First-principles data

[DFT (PBEsol)] MgZr₂Zn (P4mm): lowest optical phonon at the zone centre (negative if imaginary) = 100.6 cm⁻¹, resistivity from phonons at 300 K (in the basal plane) = 35.33 μΩ cm, resistivity from phonons at 300 K (along c) = 81.64 μΩ cm, electron-phonon coupling constant λ = 0.617, electrons' mean free path at 300 K = 3.662 nm